Computed values

compound & space group & system & method & remark & result \\
\hline
Ca1 Ge1 Mn1 O4 & No. 62 & - & r2SCAN+U & - & S_vib(50 K) 7.7 J/(mol K); S_vib(100 K) 33.6 J/(mol K); S_vib(200 K) 91.7 J/(mol K); S_vib(298 K) 140.7 J/(mol K); S_vib(600 K) 246.4 J/(mol K); S_vib(1000 K) 331.8 J/(mol K) \\
SrHPO3·H2O & No. 14 & - & r2SCAN+rVV10 & - & S_vib(50 K) 13.5 J/(mol K); S_vib(100 K) 44.1 J/(mol K); S_vib(200 K) 99.9 J/(mol K); S_vib(298 K) 144.9 J/(mol K); S_vib(600 K) 247.5 J/(mol K); S_vib(1000 K) 339.3 J/(mol K) \\
Hf2VTe6 & C2/m & - & r2SCAN+rVV10 & - & ΔE_hull 58 meV/atom; E_coh 4.48 eV atom⁻¹; DOS at the Fermi level 0.29 per eV per atom; bare electronic specific heat coefficient γ 6.12 mJ/(mol K²); crystallographic density Dx 7.24 g cm⁻³; E_form (SOC) -0.781 eV atom⁻¹ \\
Ca2 Ge1 Ni4 P3 & No. 115 & - & r2SCAN & - & ΔE_hull 38 meV/atom; E_coh 4.48 eV atom⁻¹; DOS at the Fermi level 0.53 per eV per atom; bare electronic specific heat coefficient γ 12.5 mJ/(mol K²); crystallographic density Dx 5.45 g cm⁻³ \\
Ga2Al3As5 & C2 & - & r2SCAN & - & lowest ω_opt(Γ) (< 0 if imaginary) 99.11 cm-1; isotropically averaged linear thermal expansion coefficient (TEC) at room temperature 4.951 ppm/K; Grüneisen constant γ at room temperature 0.685; Cp (300 K) 225.0 J/(mol K); S at 298.15 K 286.6 J/(mol K) \\
hafnium nickel antimonide (HfNi6Sb) & No. 123 & - & r2SCAN & - & ΔE_hull 29 meV/atom; E_coh 4.89 eV atom⁻¹; DOS at the Fermi level 0.40 per eV per atom; bare electronic specific heat coefficient γ 7.60 mJ/(mol K²); crystallographic density Dx 10.76 g cm⁻³; E_form (SOC) -0.287 eV atom⁻¹ \\
Al3 Au2 Hf2 Rh1 Zr1 & No. 38 & - & r2SCAN & - & ΔE_hull 0.0 meV/atom; E_coh 5.40 eV atom⁻¹; DOS at the Fermi level 0.41 per eV per atom; bare electronic specific heat coefficient γ 8.73 mJ/(mol K²); crystallographic density Dx 10.63 g cm⁻³; E_form (SOC) -0.828 eV atom⁻¹ \\
yttrium niobium iridium silicide (Y2NbIr4Si3) & No. 115 & - & r2SCAN & - & ΔE_hull 7 meV/atom; E_coh 6.78 eV atom⁻¹; DOS at the Fermi level 0.57 per eV per atom; bare electronic specific heat coefficient γ 13.4 mJ/(mol K²); crystallographic density Dx 10.78 g cm⁻³; E_form (SOC) -1.059 eV atom⁻¹ \\
N1 Si1 Ti3 & No. 63 & - & r2SCAN, quasi-harmonic to first order, at constant pressure, with the electrons' part, if any & - & r2SCAN isobaric heat capacity at room temperature 103.0 J/(mol K) \\
scandium cobalt phosphide (ScCo4P2) & No. 136 & - & r2SCAN & - & ΔE_hull 49 meV/atom; E_coh 4.95 eV atom⁻¹; DOS at the Fermi level 0.43 per eV per atom; bare electronic specific heat coefficient γ 7.14 mJ/(mol K²); crystallographic density Dx 6.84 g cm⁻³ \\
Fe3InGe2 & P6/mmm & - & r2SCAN & - & ΔE_hull 58 meV/atom; E_coh 4.02 eV atom⁻¹; DOS at the Fermi level 0.35 per eV per atom; bare electronic specific heat coefficient γ 4.92 mJ/(mol K²); crystallographic density Dx 7.61 g cm⁻³ \\
PuAl2Si2 & Imma & - & r2SCAN & - & ΔE_hull 0.0 meV/atom; E_coh 4.33 eV atom⁻¹; DOS at the Fermi level 0.37 per eV per atom; bare electronic specific heat coefficient γ 4.35 mJ/(mol K²); crystallographic density Dx 6.95 g cm⁻³; E_form (SOC) -0.372 eV atom⁻¹ \\
yttrium platinum germanide (Y5Pt2Ge5) & No. 12 & - & r2SCAN & - & ΔE_hull 94 meV/atom; E_coh 5.29 eV atom⁻¹; DOS at the Fermi level 0.32 per eV per atom; bare electronic specific heat coefficient γ 9.1 mJ/(mol K²); crystallographic density Dx 7.52 g cm⁻³; E_form (SOC) -1.009 eV atom⁻¹ \\
potassium yttrium copper sulfide (KY2CuS4) & No. 63 & - & r2SCAN & - & constant-volume heat capacity (Cv, 50 K) 51.2 J/(mol K); constant-volume heat capacity (Cv, 100 K) 117.6 J/(mol K); constant-volume heat capacity (Cv, 200 K) 170.4 J/(mol K); constant-volume heat capacity (Cv, 298 K) 184.8 J/(mol K); constant-volume heat capacity (Cv, 600 K) 196.0 J/(mol K); constant-volume heat capacity (Cv, 1000 K) 198.4 J/(mol K) \\
Cr3B4 & Immm & - & r2SCAN, quasi-harmonic to first order, at constant pressure, with the electrons' part, if any & - & r2SCAN isobaric heat capacity at room temperature 118.3 J/(mol K) \\
CoNiAs2 & P-3m1 & - & r2SCAN & - & ΔE_hull 43 meV/atom; E_coh 4.00 eV atom⁻¹; DOS at the Fermi level 0.57 per eV per atom; bare electronic specific heat coefficient γ 5.44 mJ/(mol K²); crystallographic density Dx 8.06 g cm⁻³ \\
LaLu2NiAl3Ge2 & Amm2 & - & PBEsol+DMFT & - & γel 9.090 mJ/(mol K²) \\
intermetallic RhZn2Ga(0001) & No. 194 & film 11.9 angstroms in thickness & PBEsol+DMFT & - & γel 5.224 mJ/(mol K²) \\
Nb2WSi6 & C222 & on the lattice of V2WSi6 & PBEsol+DMFT & - & γel 7.299 mJ/(mol K²) \\
a-Te45Ge44Se11 & - & - & r2SCAN+rVV10 & a learned potential made the glass & vibrational entropy at 300 K 5.39 k_B per atom; ZPVE 21.8 meV/atom \\
BaMg2LaFe & P4/mmm & P4/mmm order & PBEsol+DMFT & - & γel 13.410 mJ/(mol K²) \\
intermetallic VRuCoGa & No. 216 & - & PBEsol+DMFT & - & γel 28.828 mJ/(mol K²) \\
B1 Hf4 N3 & No. 221 & - & a learned potential, quasi-harmonic to first order, at constant pressure, without any electrons' part, on a structure that the potential relaxed and DFT didn't & - & molar heat capacity Cp at room temperature using a machine-learning force field 156.8 J/(mol K) \\
amorphous Ge36Se64 & - & - & r2SCAN+rVV10 & a learned potential made the glass & vibrational entropy at 300 K 4.76 k_B per atom; ZPVE 28.5 meV/atom \\